Calculated properties

Compound; Space group; Theory; Result
Al4RuCo4Ni; P4/mmm; PET-OMat-S (machine-learned potential); "conventional cell volume 119.3 Å³; number of atoms in the cell 10"
RbMgN3O6; R3; PBEsol+D3; unit cell volume (hexagonal axes, 33 atoms) 401.7 Å³
SnSbAsTe; P21/m; optB86b-vdW; unit-cell volume (8 atoms) 225.8 Å³
Ag2HgGaF6; C2/m; r2SCAN; "volume of the conventional unit cell (Z = 2) 270.0 Å³; volume per atom 13.50 Å³"
Li2HgCl2; I4/mmm; r2SCAN+rVV10; "unit-cell volume (Z = 2) 207.2 Å³; volume per atom 20.72 Å³"
Ga2SnBi2; I4/mmm; r2SCAN+rVV10; "volume of the conventional unit cell (Z = 2) 257.5 Å³; volume per atom 25.75 Å³"
Y6Ag4AlGa; C2/m; HSE06; "unit cell volume 575.8 Å³; number of formula units Z 2"
In3PAsSb; P3m1; PBEsol; "volume of the unit cell 349.0 Å³; number of atoms in the cell 12; volume per atom 29.09 Å³"
Ca4Co6MoO16; Fmm2; PBE+U; "unit cell volume 1764 Å³; number of atoms in the cell 108"
ScAlN2; P4/mmm; PBE; "cell volume 40.82 Å³; number of formula units Z 1; volume per atom 10.20 Å³"
Hg2SSe; P3m1; PBE; "volume of the conventional unit cell 115.4 Å³; number of atoms in the cell 4"
NbV5MoMn; Amm2; SevenNet-0 (machine-learned potential); volume of the conventional unit cell (Z = 2) 222.4 Å³